Crystal & Space group & Theory & Result \\
\hline
AgAuCaLa & F-43m & HSE06 & volume of the unit cell 419.9 Å³; number of atoms in the cell 16; volume per atom 26.24 Å³ \\
InBi3Se3Te3 & R3m & rVV10 & volume of the unit cell (hexagonal axes) 963.0 Å³; number of atoms in the cell 30 \\
HfCa6O8 & Fm-3m & r2SCAN & volume of the unit cell (60 atoms) 865.2 Å³ \\
Ag3Au2Sn & C2 & HSE06 & volume of the unit cell (12 atoms) 221.2 Å³ \\
CoSiGe & F-43m & HSEsol & volume of the unit cell 156.2 Å³; number of formula units Z 4 \\
Hf6ZrN7 & C2/m & r2SCAN & volume of the unit cell 323.9 Å³; number of formula units Z 2 \\
CrCe2N3 & Immm & r2SCAN & volume of the unit cell 163.7 Å³; number of formula units Z 2; volume per atom 13.64 Å³ \\
ZrVCN & P4mm & r2SCAN & volume of the unit cell 87.26 Å³; number of atoms in the cell 8 \\
Pd2ZrSn & Fm-3m & HSEsol & volume of the unit cell 277.6 Å³; number of atoms in the cell 16 \\
Sc6As5Te & C2/m & r2SCAN+rVV10 & volume of the unit cell (24 atoms) 505.7 Å³ \\
In2Ga3As4Sb & R3m & HSE06 & volume of the unit cell (hexagonal axes, 30 atoms) 791.3 Å³; volume per atom 26.38 Å³ \\
AlInPSb & P2221 & PET-OMAD-S (machine-learned potential) & volume of the unit cell 215.2 Å³; number of formula units Z 2 \\
wurtzite HgSe & P63mc & Stillinger-Weber (force field) & volume of the unit cell (4 atoms) 112.6 Å³; volume per atom 28.15 Å³ \\
AlGaIn2S6 & P-6m2 & MACE-MPA-0 (machine-learned potential) & volume of the unit cell 212.1 Å³; number of formula units Z 1; volume per atom 21.21 Å³ \\
GaN5O14 & I-4 & r2SCAN+rVV10 & volume of the unit cell (Z = 2) 480.8 Å³ \\
CrCo2LiS4 & R-3m & r2SCAN & volume of the unit cell (hexagonal axes) 407.3 Å³; number of atoms in the cell 24 \\